{"formula": "trigonal ZrNbCN", "sg": "P3m1, #156", "xc": "PBE", "density of states within about 0.2 eV of the Fermi level [states/eV per atom]": 0.202, "mean Fermi velocity [10⁵ m/s]": 4.669}